CN2V3W (Imm2), (010) biaxial strain, ε = +1.2% by r²SCAN -> d$_{max}$ from N to its first coordination shell 2.146 Å, perpendicular strain ε$_⊥$ along the (010) normal -0.421 %